Compound & Symmetry & System & Functional & Remark & Result \\
\hline
InAuV4C2 & P-6m2, hexagonal & - & DFT-r2SCAN & - & partial DOS of V 3d states at E_F per eV and V atom 0.97; partial DOS of Au 5d states at E_F per eV and Au atom 0.20; partial DOS of In 5s states at E_F per eV and In atom 0.007; partial DOS of In 5p states at E_F per eV and In atom 0.095; partial DOS of C 2p states at E_F per eV and C atom 0.041 \\
Al2AuNb & P4/mmm, tetragonal & neutral missing Al atom, 32-atom host supercell, chemical potentials taken from the elemental phases & SevenNet-0 (machine-learned potential) & - & E_f 1.93 eV \\
RuMgBi2O6 & P21/c, monoclinic & - & DFT-r2SCAN & - & elastic constant C11 232 GPa; elastic constant C12 78.2 GPa; elastic constant C13 61.3 GPa; elastic constant C22 176 GPa; elastic constant C23 73.0 GPa; elastic constant C33 186 GPa \\
In4As3P & Pmm2 & interstitial P, in the growth that favours it most & r2SCAN+rVV10 with HSE06 band edges & - & formation energy at the VBM for charge state +2 2.56 eV; formation energy at the VBM for charge state +1 2.26 eV; formation energy at the VBM for charge state 0 2.88 eV; formation energy at the VBM for charge state -1 3.70 eV \\
RhRuTiGe & F-43m, cubic & same cell size and shape as MnRuRhGe & MACE-MPA-0 (machine-learned potential) & - & lowest optical-branch frequency at the BZ center (negative for an imaginary mode) 187.9 1/cm \\
SrBaSTe & R3m, rhombohedral & - & DFT-r2SCAN & - & electron effective mass m* 0.41 m₀ \\
SrGa2O4 (strontium gallate) & P21/c, monoclinic & interstitial Ga & r2SCAN with HSE06 band edges & further charges may be stable & ZPL (h⁺ capture at q = +1) 2.45 eV; reorganisation energy λ for hole capture by a centre of charge +1 1.39 eV; average vibrational quantum for hole capture by a center of charge +1 48 meV; ΔE_b (classical, nonradiative hole capture, q = +1) 0.20 eV; PL peak position for radiative hole capture by the +1 charge state 1.06 eV; spectral width of the emission at T = 300 K (h⁺ capture, initial q = +1) 0.71 eV \\
UTiI6 & C2/m & - & r2SCAN+U+rVV10 & - & magnitude of m_s(U) with SOC 2.10 μB; magnitude of m_s(Ti) with SOC 1.54 μB; total spin moment (SOC included) 3.92 μB per formula unit \\
BiZn2O6P & Pnma, orthorhombic & - & r2SCAN shifted to the HSE06 gap with spin–orbit coupling & - & energy at which direct absorption first reaches 1 per micrometre 4.34 eV; theoretical absorption threshold measured from the band-gap energy 0.11 eV; energy at which direct absorption first reaches 10 per micrometre 5.47 eV; absorption coefficient at 589 nm from direct transitions 0.00 per μm; photovoltaic efficiency limit of a 0.5 μm film from direct optical transitions 0.0 % \\
In4AsP3 & P-43m & - & r2SCAN+rVV10 & - & root-mean-square displacement of In along one axis at 298 K 0.105 Å; root-mean-square displacement of As along one axis at 298 K 0.099 Å; root-mean-square displacement of P along one axis at 298 K 0.098 Å \\
CuC5O2N2H3Br & Pmc21, orthorhombic & - & r2SCAN+rVV10 & - & mass density 2.64 g cm⁻³ \\
Mg6GeO8 & Fm-3m & O vacancy, site 24e at 0.23 0 0 & DFT-HSE06 & further charges may be stable & E(2+/+) - E_VBM 2.90 eV; E_CBM - E(2+/+) 3.28 eV; E(+/0) - E_VBM 3.38 eV; donor ionization energy (+/0) 2.80 eV \\
PdAu3 & I4/mmm, tetragonal & same cell size and shape as Au3Cu & DFT-HSE06 & - & C33 214.0 GPa; C44 54.71 GPa; isotropic Poisson ratio (VRH) 0.405; polycrystalline P-wave velocity 3.625 km/s; shear sound speed (polycrystalline) 1.447 km/s; elastic Debye temperature θ_D 192.4 K \\
SnFeNb & F-43m, cubic & - & DFT-r2SCAN & - & partial DOS of Nb 4d states at E_F per eV and Nb atom 0.25; partial DOS of Fe 3d states at E_F per eV and Fe atom 0.66; partial DOS of Sn 5s states at E_F per eV and Sn atom 0.006; partial DOS of Sn 5p states at E_F per eV and Sn atom 0.056 \\
In3Mg7 & C2/m, monoclinic & - & DFT-r2SCAN & - & ε′(633 nm) -34; ε″(633 nm) 19 \\
Al0.933Rh0.067P & F-43m, cubic & disordered solid solution & DFT-r2SCAN & - & ΔE_f -0.68 eV atom⁻¹ \\